Computed values

Q: What does DFT-r2SCAN give for hexagonal ScIrZn [P6̄2m, hexagonal]?
A: The mean net atomic charge of Sc from Bader analysis is 1.59 e, the mean net atomic charge of Ir from Bader analysis is -1.65 e and the mean net atomic charge of Zn from Bader analysis is 0.05 e.

Q: What does PET-OMat-S (machine-learned potential) give for stannite Cu2HgSnSe4 [I-42m]?
A: The lowest optical phonon frequency at Γ (imaginary shown as negative) is 36.62 1/cm.

Q: What does PBE0 give for the point defect Ag_Ti (site 1 of 2) in hexagonal BTO [P6₃/mmc, hexagonal] (1 in 6) (remark: doubtful: the cell's symmetry or starting geometry may have kept it from a lower structure)?
A: The calculated maximum bandgap in the neighbourhood of the Fermi energy is 1.900 eV and the calculated energy gap between occupied and unoccupied states is 1.344 eV.
In the lab, BaTiO3 (P4mm) shows a band gap of 3.3 eV (n-type).

Task: estimate the DFT-r2SCAN result for tetragonal MgPd₅Te [P4/mmm, tetragonal].
Answer: formation energy from the elements -0.5 eV atom⁻¹

Q: What does r²SCAN+rVV10 give for monoclinic C₃H₅N₂NaO₄S [P2₁/c, monoclinic]?
A: The O–H nearest-neighbor distance is 0.97 angstrom, the N–H nearest-neighbor distance is 1.03 angstrom, the C–H nearest-neighbor distance is 1.08 angstrom, the C–N nearest-neighbor distance is 1.33 angstrom, the minimum C–C interatomic distance is 1.38 angstrom and the O–S nearest-neighbor distance is 1.46 angstrom.

Q: What does r²SCAN+rVV10 give for NiPdS4 [C2/c]?
A: The calculated 1L band gap is 0.46 eV and the calculated minimum direct band gap of the monolayer is 1.00 eV.

Q: What does DFT-r2SCAN give for monoclinic NiPdSn [P2₁/m, monoclinic]?
A: The shear modulus G is 39.9 GPa, the Young modulus is 109 GPa, the Poisson's ratio σ is 0.37, the density ρ is 10.1 g/cm3, the bulk modulus B is 135 GPa and the universal anisotropy index A^U is 1.3.

Q: What does DFT-r2SCAN give for the (C_N + Si_B) complex in c-boron nitride?
A: The ε(1+/0) − Ev is -0.19 eV.

Q: What does MVS give for orthorhombic RbAu₂PSe₄ [I222, orthorhombic] (+0.75% biaxial strain in the (001) plane)?
A: The hole effective mass (harmonic mean over directions) is 0.671 m_0.

Task: estimate the r²SCAN+rVV10 result for monoclinic Ta₂PdSe₂S₄ [C2/m, monoclinic].
Answer: electron occupation of the 4d subshell per palladium atom 8.9, Pd 4d-band center vs. EF (occupied states) -3.35 eV, electron occupation of the 5d subshell per tantalum atom 3.6, electron occupation of the 4p subshell per selenium atom 4.3, Se 4p-band center vs. EF (occupied states) -3.24 eV and electron occupation of the 3p subshell per sulfur atom 4.4

Q: What does DFT-PBEsol give for cubic TiCr₂Mn [F4̄3m, cubic]?
A: The calculated band gap is 0.0 eV.

Q: What does DFT-r2SCAN give for ThAsS [P4/nmm]?
A: The ρ × λ (worst axis) is 93.1 ×10⁻¹⁶ Ω m².

Task: estimate the r²SCAN+rVV10 result for monoclinic CsHg₂Br₅ [P2₁/m, monoclinic].
Answer: C46 -0.1 GPa

Task: estimate the HISS result for CsYZnSe3 [Cmcm] (on the r2SCAN+rVV10 structure).
Answer: calculated band gap 3.4 eV
As measured, it has a band gap of 2.29 eV (orthorhombic, single crystal, (001) face).

Task: estimate the DFT-HSE06 result for NaAgCdGeO4 [I-4].
Answer: formation energy from the elements -1.3 eV atom⁻¹

Task: estimate the DFT-r2SCAN result for rhombohedral K₂ZrW₃O₁₂ [R3̄m, rhombohedral].
Answer: electron occupation of the 2p subshell per oxygen atom 4.9 and normalized first moment of the occupied O 2p projected density of states about the VBM -2.17 eV

Task: estimate the DFT-r2SCAN result for La3AgIn12 [P4/mmm].
Answer: Ag–In nearest-neighbor distance 3.12 angstrom, minimum In–In interatomic distance 3.12 angstrom and La–In nearest-neighbor distance 3.33 angstrom

Task: estimate the DFT-r2SCAN result for orthorhombic Ca₂SnGe [Amm2, orthorhombic].
Answer: C44 23.6 GPa, C55 28.9 GPa and C66 40.4 GPa

Q: What does DFT-r2SCAN give for monoclinic Gd₄VO₄Se₄ [C2/m, monoclinic]?
A: The μ0M is 0.046 T.

Q: What does DFT-r2SCAN give for tetragonal NbV₅Zn₂ [P4̄m2, tetragonal]?
A: The calculated band gap is 0.0 eV.

Task: estimate the DFT-HSE06 result for WB6O12 [R-3].
Answer: calculated band gap 5.0 eV

Q: What does OFR2 give for orthorhombic BaSr₂RhO₅ [Immm, orthorhombic] (remark: doubtful: the average over energy may be far from the value at the Fermi level itself, and can even change the other way)?
A: The electronic DOS in a window of about ±0.2 eV centered on the Fermi energy is 0.451 states/eV per atom.

Q: What does r²SCAN with spin–orbit coupling give for monoclinic AgGa₂Te₃I [Cm, monoclinic]?
A: The spin-splitting energy ΔE (VB) is 9 meV, the valence-band linear Rashba/Dresselhaus spin-splitting coefficient is 0.57 eV Å, the spin-orbit-induced spin splitting in the conduction band is 23 meV and the conduction-band spin-splitting constant α is 0.74 eV Å.

Task: estimate the DFT (LDA) result for hexagonal niobium monosulfide (NbS) [P6̄m2, hexagonal].
Answer: electronic DOS in a window of about ±0.4 eV centered on the Fermi energy 0.582 states/eV per atom

Q: What does DFT (LDA) give for RbInSbH [P3m1]?
A: The atomic volume is 27 Å³/atom.

Q: What does DFT-r2SCAN give for trigonal Y₃Ga₅SiO₁₄ [P3, trigonal] (remark: signs depend on the cell's orientation)?
A: The piezoelectric constant d11 is 12.7 pC/N, the piezoelectric constant d14 is -31.4 pC/N, the piezoelectric constant d15 is -30.0 pC/N, the piezoelectric constant d22 is 15.9 pC/N, the piezoelectric constant d31 is -2.3 pC/N and the piezoelectric constant d33 is -0.3 pC/N.

Q: What does r²SCAN+rVV10 give for BaTiO₃(100) [Amm2] with a Gd₃BiO₃(100) [C2/m] overlayer?
A: The work of separation is 1.75 J/m², the d_min (film–substrate) is 1.88 angstrom and the interface dipole is -0.77 eV.

Q: What does HSE06 with spin–orbit coupling give for holes in monoclinic NaInCr₂O₈·2H₂O [C2/m, monoclinic]?
A: The S (600 K, doping 1e+18 cm⁻³) is 791 uV/K, the S (600 K, doping 1e+19 cm⁻³) is 593 uV/K, the S (600 K, doping 1e+20 cm⁻³) is 395 uV/K and the S (600 K, doping 1e+21 cm⁻³) is 206 uV/K.

Task: estimate the DFT-r2SCAN result for tetragonal Al₂CrO₆ [P4₂/mnm, tetragonal].
Answer: density ρ 4.13 g/cm3, decomposition energy ΔEd (compound minus competing phases) 163 meV atom⁻¹, cohesive energy per atom 5.50 eV atom⁻¹ and density of states at the Fermi level 0.28 per eV per atom

Q: What does r²SCAN+rVV10 give for tetragonal AgCu₂NbSe₄ [P4̄2m, tetragonal]?
A: The mean vibrational wavenumber of the Ag sublattice is 90 1/cm, the mean vibrational wavenumber of the Cu sublattice is 142 1/cm, the mean vibrational wavenumber of the Nb sublattice is 226 1/cm and the mean vibrational wavenumber of the Se sublattice is 161 1/cm.

Q: What does r²SCAN+DMFT at 600 K with a fixed double counting give for hexagonal ZrMn₂ [P6₃/mmc, hexagonal]?
A: The relative change in resistivity for a tenfold reduction in the assumed scattering rate is 10 % and the κel (DMFT, PM phase, T = 600 K) is 10.3 W/m·K.

Task: estimate the DFT-r2SCAN result for tetragonal Sc₄CoNi₃ [P4/mmm, tetragonal].
Answer: shear modulus G 55.7 GPa, Young modulus 143 GPa, Poisson's ratio σ 0.29, density ρ 5.52 g/cm3, bulk modulus B 112 GPa and universal anisotropy index A^U 0.03